Sc3HfAl8 (space group P3m1) was studied in r2SCAN meta-GGA, where its absorption of a small sphere in water (400 to 700 nm) equals 12 μm²/μm³ and its absorption of a small sphere in water (700 to 1350 nm) equals 4.5 μm²/μm³.
Ca$_2$MgAu$_3$Zn$_4$ (space group P$\bar{4}$m2, no. 115) was studied in r2SCAN meta-GGA, where its absorption of a small sphere in water (400 to 700 nm) equals 26 μm²/μm³ and its absorption of a small sphere in water (700 to 1350 nm) equals 3.3 μm²/μm³.
Within r2SCAN meta-GGA, Mo$_5$N$_6$ (space group P6$_3$/mcm, no. 193) is found to have an absorption of a small sphere in water (400 to 700 nm) of 11 μm²/μm³ and an absorption of a small sphere in water (700 to 1350 nm) of 2.9 μm²/μm³.
Within r2SCAN+rVV10, Sn3SbTe2 (space group I4mm) is found to have an absorption of a small sphere in water (400 to 700 nm) of 8.7 μm²/μm³ and an absorption of a small sphere in water (700 to 1350 nm) of 1.9 μm²/μm³.
Within r2SCAN+rVV10, Th$_4$GeAsS$_2$ (space group P2/m, no. 10) is found to have an absorption of a small sphere in water (400 to 700 nm) of 22 μm²/μm³ and an absorption of a small sphere in water (700 to 1350 nm) of 12 μm²/μm³.
Within r2SCAN meta-GGA, Sc$_2$Au$_3$ (space group I4/mmm, no. 139) is found to have an absorption of a small sphere in water (400 to 700 nm) of 15 μm²/μm³ and an absorption of a small sphere in water (700 to 1350 nm) of 8.9 μm²/μm³.
Within r2SCAN+U, YMn7O12 (space group Im-3) is found to have an absorption of a small sphere in water (400 to 700 nm) of 11 μm²/μm³ and an absorption of a small sphere in water (700 to 1350 nm) of 25 μm²/μm³.
Sr$_2$ScPt$_4$Ge$_3$ (space group P$\bar{4}$m2, no. 115) was studied in r2SCAN meta-GGA, where its absorption of a small sphere in water (400 to 700 nm) equals 19 μm²/μm³ and its absorption of a small sphere in water (700 to 1350 nm) equals 8.9 μm²/μm³.
Lu$_3$Ru$_2$Pd (space group P4/mmm, no. 123) was studied in r2SCAN meta-GGA, where its absorption of a small sphere in water (400 to 700 nm) equals 21 μm²/μm³ and its absorption of a small sphere in water (700 to 1350 nm) equals 5.7 μm²/μm³.
CaPtCu (space group Imma, no. 74) was studied in r2SCAN meta-GGA, where its absorption of a small sphere in water (400 to 700 nm) equals 20 μm²/μm³ and its absorption of a small sphere in water (700 to 1350 nm) equals 4.7 μm²/μm³.
Within r2SCAN meta-GGA, Ni2GaGe2 (space group Pmmn) is found to have an absorption of a small sphere in water (400 to 700 nm) of 16 μm²/μm³ and an absorption of a small sphere in water (700 to 1350 nm) of 4.3 μm²/μm³.
MgZnAl$_2$ (space group I$\bar{4}$m2, no. 119) was studied in r2SCAN meta-GGA, where its absorption of a small sphere in water (400 to 700 nm) equals 4.3 μm²/μm³ and its absorption of a small sphere in water (700 to 1350 nm) equals 1.7 μm²/μm³.